| Formula | Symmetry | Theory | Volume of the unit cell (Z = 2) [Å³] | Volume per atom [Å³] |
|---|---|---|---|---|
| Yb3Ge8 | P-1 | r²SCAN | 467.5 | 21.25 |